Calculated properties

HSE gives interstitial antimony (Sb_i) diffusion in zircon-type ZrSiO4 (space group I4_1/amd, #141) (triply positive) a migration barrier (along [0 0 1]) of 1.90 eV.
r²SCAN gives Rh3Zn2Sn (space group P-3m1, #164) a plasma frequency of 4.53 eV, a rms Fermi velocity of 6.71 ×10⁵ m/s, a resistivity times mean free path of 19.8 ×10⁻¹⁶ Ω m², a lowest plasma frequency of 3.69 eV, a highest plasma frequency of 4.90 eV and a resistivity times mean free path along best axis of 17.5 ×10⁻¹⁶ Ω m².
r2SCAN+U predicts that In2WO4 (space group P-3m1) has a mean Bader charge (In) of 0.87 e, a mean Bader charge (W) of 2.93 e and a mean Bader charge (O) of -1.17 e.
r2SCAN+U+rVV10 shifted to the HSE06 gap predicts that Cs2Tl2MnCl6 (space group C2/m) has a refractive index at long wavelengths of 1.80, an electronic permittivity of 3.23, a refractive index at 589 nm of 1.84, a birefringence at long wavelengths of 0.033, a birefringence at 589 nm of 0.036 and a Abbe number of 27.
r2SCAN with HSE06 band edges predicts that a carbon-on-oxygen substitution in ilmenite-type LiNbO3 (space group R-3, #148) has an emission width at 300 K (hole capture at charge -2) of 0.69 eV.
r²SCAN gives La3NiPd2Sn3 (space group P-62m) a resistivity times mean free path along worst axis of 83.0 ×10⁻¹⁶ Ω m².
r²SCAN predicts that a neutral P vacancy in NbVP (space group Pnma) (P-rich) has a formation energy of 3.85 eV.
r2SCAN with spin–orbit coupling gives hole-type charge carriers in Al2BiSb (space group I-42d, #122) (remark: The undoped crystal's own electrons and holes change the coefficient by 10 μV/K or more up to 10¹⁸ per cm³ at 900 K, and the second set's often at heavier doping and lower temperature too. Those values hang on the gap, and on giving electrons and holes the same relaxation time. r2SCAN usually makes a gap too narrow. HSE06 gives these bands a gap of 0.86 eV) a Seebeck coefficient at 300 K (doping 1e+18 per cm³) of 411 μV/K, a Seebeck coefficient at 300 K (doping 1e+19 per cm³) of 221 μV/K and a Seebeck coefficient at 300 K (doping 1e+20 per cm³) of 75 μV/K.
r²SCAN predicts that Ca2RhIrN2 (space group Pmmm, #47) has a shear modulus of 54.3 GPa, a Young's modulus of 140 GPa, a Poisson ratio of 0.29, a density of 6.85 g/cm³, a hydrostatic bulk modulus of 74.2 GPa and a universal anisotropy index of 4.5.
r2SCAN+rVV10 gives a neutral chlorine interstitial in β-TcCl3 (32-atom cell) a density of states within about 0.4 eV of the Fermi level of 0.586 states/eV per atom.
r²SCAN gives NiCu4 (space group R-3m) a site moments (Ni) of 0.42 μB.
r²SCAN predicts that Ge2P2S6 (space group Pc, #7) has a refractive indices for light polarised (at θ = 23° from z and φ = 0° from x) of 2.405, a refractive indices for light polarised (along b) of 2.456 and a refractive indices for light polarised (at θ = 67° from z and φ = 180° from x) of 2.681.
r²SCAN predicts that Ta2Cr4Ge3C3 (space group C2/c, #15) has a field gradient Vzz (Ta) of -5.86 ×10²¹ V/m², a field gradient's asymmetry (Ta) of 0.17, a quadrupole coupling size (Ta) of 449 MHz and a highest NQR line (Ta) of 95.9 MHz.
r²SCAN predicts that κ-Hf9W4Ni has a field gradient Vzz (Ni) of 7.68 ×10²¹ V/m², a field gradient's asymmetry (Ni) of 0.00, a quadrupole coupling size (Ni) of 30.1 MHz and a highest NQR line (Ni) of 15.0 MHz.
rev-vdW-DF2 gives Pt3Al (space group Fm-3m) a volume of 15.3 Å³/atom.
r2SCAN+U and HSE06 gives MoF3 (space group R-3c, #167) a highest polar longitudinal frequency of 633 cm-1.
r²SCAN gives AlTa4S8 (space group F-43m, #216) a mean Bader basin volume (Al) of 5.6 Å³, a mean Bader basin volume (Ta) of 13.0 Å³ and a mean Bader basin volume (S) of 23.8 Å³.
GGA-PBEsol predicts that CdHfN2 (space group P3m1, #156) has a volume of 13.4 Å³/atom.
r2SCAN+rVV10 predicts that Mo2RhAl (space group P4/mmm, #123) has a formation energy of -0.16 eV/atom.
r2SCAN+U predicts that Na10Co4O9 (space group P-1, #2) has an energy above hull of 0.0 meV/atom and a density of 3.14 g/cm³.
r²SCAN predicts that CaCuAl2 (space group Cmcm, #63) has a plasma frequency of 4.77 eV, a rms Fermi velocity of 6.70 ×10⁵ m/s, a resistivity times mean free path of 16.0 ×10⁻¹⁶ Ω m², a lowest plasma frequency of 4.19 eV, a highest plasma frequency of 5.10 eV and a resistivity times mean free path along best axis of 14.2 ×10⁻¹⁶ Ω m².
MACE-MPA-0 (machine-learned potential) gives Sc4RhAu2Ga (space group R-3m, #166) (remark: without LO-TO splitting) a highest zone-center phonon frequency of 202 cm-1.
r²SCAN predicts that Ra2LaTaO6 (space group C2/m, #12) has a mean electron effective mass of 0.72 m_e.
r²SCAN gives Mg2Ni3Al9 (space group C2/c) a mean Bader basin volume (Mg) of 6.0 Å³, a mean Bader basin volume (Ni) of 28.8 Å³ and a mean Bader basin volume (Al) of 12.2 Å³.
r2SCAN with HSE06 band edges gives a titanium-on-silver antisite defect in Ag2Ti4O9 (space group C2/m, #12) (site 4i at 0.02 0 0.38) (remark: further charges may be stable) a transition level above valence band (+3/+2) of 1.67 eV, a transition level below conduction band (+3/+2) of 1.51 eV, a transition level above valence band (+2/0) of 2.69 eV and a transition level below conduction band (+2/0) of 0.49 eV.
r²SCAN gives La2Mg3Zn2 (space group C2/m) a formation energy of -0.21 eV/atom.
r2SCAN+rVV10 gives SrAu2Te2 (space group P-3m1) a mean on site force constant (Sr) of 58 N/m, a mean on site force constant (Au) of 63 N/m and a mean on site force constant (Te) of 102 N/m.
WC gives Zr2PdAu (space group Fm-3m, #225) a density of states within about 0.2 eV of the Fermi level of 1.153 states/eV per atom and a mean Fermi velocity of 4.005 10⁵ m/s.
r2SCAN+rVV10 and r2SCAN gives Au2GeS3 (space group Cmc2_1, #36) (remark: signs depend on the cell's orientation) a piezoelectric strain coefficient (d15) of 2.4 pC/N, a piezoelectric strain coefficient (d24) of -2.2 pC/N, a piezoelectric strain coefficient (d31) of 1.4 pC/N, a piezoelectric strain coefficient (d32) of -1.7 pC/N and a piezoelectric strain coefficient (d33) of 2.5 pC/N.
r²SCAN predicts that ZrSnO4 (space group Cmmm, #65) (at 8 GPa) has a volume of 12.1 Å³/atom.
HSE predicts that MgMn8Si10O30 (space group P1, #1) has a theoretical least direct gap of 1.81 eV.
r²SCAN gives La2Ni5B4 (space group C2/m, #12) an electrons per atom (filled shells, B 2p) of 2.7 and a band centre from the Fermi level (filled shells, B 2p) of -4.34 eV.